First-principles data

DFT (r2SCAN) gives BaMgMnGe2 (I-4m2, no. 119) a cell volume V (Z = 2) of 233.8 Å³.